compound & space group & method & result & measured \\
\hline
orthorhombic Bi4Cu4S9 & No. 62 & r2SCAN shifted to the HSE06 gap with spin–orbit coupling & refractive index at 589 nm (along a) 4.27; refractive index at 589 nm (along b) 4.19; refractive index at 589 nm (along c) 4.50 & - \\
orthorhombic Li2AgPtF8 & No. 65 & r2SCAN shifted to the HSE06 gap & refractive index at 589 nm (along a) 2.12; refractive index at 589 nm (along b) 1.61; refractive index at 589 nm (along c) 1.83 & - \\
orthorhombic ZnCo3F8 & No. 21 & r2SCAN+U shifted to the HSE06 gap & refractive index at 589 nm (along a) 1.48; refractive index at 589 nm (along b) 1.51; refractive index at 589 nm (along c) 1.52 & - \\
Rb2MgPu2S6 & C2/m & r2SCAN+rVV10 shifted to the HSE06 gap & refractive index at 589 nm (nearly perpendicular to the ab plane) 2.15; refractive index at 589 nm (along b) 2.63; refractive index at 589 nm (at 4° from a) 3.44 & - \\
tetragonal Cs2PaOI5 & No. 107 & r2SCAN+rVV10 shifted to the HSE06 gap & refractive index at 589 nm (across c) 1.98; refractive index at 589 nm (along c) 1.96 & - \\
orthorhombic LiH2SeI & No. 51 & r2SCAN+rVV10 shifted to the HSE06 gap & refractive index at 589 nm (along a) 1.87; refractive index at 589 nm (along b) 2.01; refractive index at 589 nm (along c) 2.14 & - \\
melilite-type La2Be2GeO7 & - & r2SCAN shifted to the HSE06 gap & refractive index at 589 nm (across c) 1.90; refractive index at 589 nm (along c) 1.86 & - \\
orthorhombic K3Gd(BO3)2 & No. 58 & r2SCAN shifted to the HSE06 gap & refractive index at 589 nm (along a) 1.63; refractive index at 589 nm (along b) 1.67; refractive index at 589 nm (along c) 1.67 & - \\
tetragonal Sr3V5O12 & No. 142 & r2SCAN+U shifted to the HSE06 gap & refractive index at 589 nm (across c) 4.41; refractive index at 589 nm (along c) 2.53 & - \\
triclinic C7H8ClNO6 & No. 2 & r2SCAN+rVV10 shifted to the HSE06 gap & refractive index at 589 nm (at 31° from b) 1.54; refractive index at 589 nm (at 9° from c) 1.83; refractive index at 589 nm (at 42° from a) 1.89 & - \\
monoclinic Tl2Hg2PdCl8 & No. 12 & r2SCAN+rVV10 shifted to the HSE06 gap & refractive index at 589 nm (at 15° from c) 1.99; refractive index at 589 nm (along b) 2.04; refractive index at 589 nm (at 34° from a) 2.23 & - \\
triclinic NaCeCu2Cl8 & No. 2 & r2SCAN+U shifted to the HSE06 gap & refractive index at 589 nm (at 52° from a) 1.06; refractive index at 589 nm (at 43° from a) 1.71; refractive index at 589 nm (at 34° from c) 2.02 & - \\
monoclinic Cs3PrAc2Se6 & No. 12 & r2SCAN+rVV10 shifted to the HSE06 gap & refractive index at 589 nm (perpendicular to the ab plane) 2.25; refractive index at 589 nm (along b) 2.36; refractive index at 589 nm (along a) 2.36 & - \\
Bi4(BO3)4(O2) & P-1 & r2SCAN shifted to the HSE06 gap & refractive index at 589 nm (at 32° from b) 2.00; refractive index at 589 nm (nearly perpendicular to the bc plane) 2.16; refractive index at 589 nm (at 14° from c) 2.26 & - \\
monoclinic RbGaH2AsO4F3 & No. 15 & r2SCAN shifted to the HSE06 gap & refractive index at 589 nm (at 44° from c) 1.51; refractive index at 589 nm (along b) 1.53; refractive index at 589 nm (at 14° from a) 1.56 & - \\
triclinic ordered Na1.5Li1.5MnCO7P & No. 1 & r2SCAN+U shifted to the HSE06 gap & refractive index at 589 nm (nearly perpendicular to the ac plane) 1.56; refractive index at 589 nm (at 21° from a) 1.62; refractive index at 589 nm (at 18° from c) 1.64 & - \\
Bi6ZnO8(SO4)2 & C2 & r2SCAN shifted to the HSE06 gap with spin–orbit coupling & refractive index at 589 nm (at 6° from a) 2.09; refractive index at 589 nm (along b) 2.18; refractive index at 589 nm (nearly perpendicular to the ab plane) 2.24 & - \\
hexagonal RaPb3O4 & No. 190 & r2SCAN shifted to the HSE06 gap & refractive index at 589 nm (across c) 2.36; refractive index at 589 nm (along c) 2.38 & - \\
CsLiZrSe3 & P21/m & r2SCAN+rVV10 shifted to the HSE06 gap & refractive index at 589 nm (at 18° from a) 2.56; refractive index at 589 nm (at 41° from c) 2.85; refractive index at 589 nm (along b) 3.50 & - \\
orthorhombic ZrF4 & No. 68 & r2SCAN+rVV10 shifted to the HSE06 gap & refractive index at 589 nm (along a) 1.65; refractive index at 589 nm (along b) 1.56; refractive index at 589 nm (along c) 1.65 & ZrF4 (monoclinic, C2/c): refractive index = 1.59 (at 589 nm), refractive index = 1.59 (at 589 nm, single value) \\
monoclinic Ra2RuF8 & No. 12 & r2SCAN shifted to the HSE06 gap & refractive index at 589 nm (along b) 1.53; refractive index at 589 nm (at 47° from c) 1.55; refractive index at 589 nm (at 27° from a) 1.59 & - \\
rhombohedral K3Ag3MgBr8 & No. 166 & r2SCAN+rVV10 shifted to the HSE06 gap & refractive index at 589 nm (across c) 1.86; refractive index at 589 nm (along c) 1.83 & - \\
K2NF7 & P-1 & r2SCAN shifted to the HSE06 gap & refractive index at 589 nm (at 25° from a) 1.34; refractive index at 589 nm (along c) 1.34; refractive index at 589 nm (perpendicular to the ac plane) 1.56 & - \\
triclinic BiAuS2 & No. 1 & r2SCAN shifted to the HSE06 gap with spin–orbit coupling & refractive index at 589 nm (at 8° from c) 3.79; refractive index at 589 nm (nearly perpendicular to the ac plane) 3.89; refractive index at 589 nm (nearly perpendicular to the bc plane) 4.15 & - \\
tetragonal AgZn2InS4 & No. 121 & r2SCAN shifted to the HSE06 gap & refractive index at 589 nm (across c) 2.59; refractive index at 589 nm (along c) 2.58 & - \\
rhombohedral Y2CS & No. 166 & r2SCAN shifted to the HSE06 gap & refractive index at 589 nm (across c) 3.07; refractive index at 589 nm (along c) 3.36 & - \\
tetragonal Pb2IBrF2 & No. 99 & r2SCAN+rVV10 shifted to the HSE06 gap & refractive index at 589 nm (across c) 2.47; refractive index at 589 nm (along c) 2.24 & - \\
trigonal MgGaIO6 & No. 163 & r2SCAN shifted to the HSE06 gap & refractive index at 589 nm (across c) 1.90; refractive index at 589 nm (along c) 1.83 & - \\
tetragonal CoTa2O6 & No. 136 & r2SCAN+U shifted to the HSE06 gap & refractive index at 589 nm (across c) 2.26; refractive index at 589 nm (along c) 2.33 & - \\
hexagonal LaAu3(CN)6·3H2O & No. 193 & r2SCAN shifted to the HSE06 gap with spin–orbit coupling & refractive index at 589 nm (across c) 2.61; refractive index at 589 nm (along c) 2.14 & - \\
LiCaP & Pnma & r2SCAN shifted to the HSE06 gap & refractive index at 589 nm (along a) 3.02; refractive index at 589 nm (along b) 2.99; refractive index at 589 nm (along c) 2.99 & - \\
Mg2NiWO6 & P21/c & r2SCAN+U shifted to the HSE06 gap & refractive index at 589 nm (at 6° from c) 2.20; refractive index at 589 nm (along b) 2.26; refractive index at 589 nm (nearly perpendicular to the bc plane) 2.27 & - \\